[r2SCAN] La2IrGa8 (P4/mmm, No. 123): convex hull distance ΔE_hull = 120 meV per atom, cohesive energy Ec = 3.97 eV atom⁻¹, density of states at the Fermi level = 0.34 per eV per atom, unenhanced Sommerfeld coefficient γ = 8.9 mJ/(mol K²), volumetric mass density = 7.60 g/cm^3, formation energy with SOC = -0.542 eV atom⁻¹
[r2SCAN] La2YC6 (C2/m, No. 12): convex hull distance ΔE_hull = 28 meV per atom, cohesive energy Ec = 6.74 eV atom⁻¹, density of states at the Fermi level = 0.30 per eV per atom, unenhanced Sommerfeld coefficient γ = 6.48 mJ/(mol K²), volumetric mass density = 5.06 g/cm^3
[r2SCAN] La2Mg3Ni2Al (Cm, No. 8): convex hull distance ΔE_hull = 17 meV per atom, cohesive energy Ec = 3.55 eV atom⁻¹, density of states at the Fermi level = 0.43 per eV per atom, unenhanced Sommerfeld coefficient γ = 8.00 mJ/(mol K²), volumetric mass density = 4.81 g/cm^3
[r2SCAN] NiRhB (F-43m, No. 216): convex hull distance ΔE_hull = 39 meV per atom, cohesive energy Ec = 5.71 eV atom⁻¹, density of states at the Fermi level = 0.68 per eV per atom, unenhanced Sommerfeld coefficient γ = 4.80 mJ/(mol K²), volumetric mass density = 8.99 g/cm^3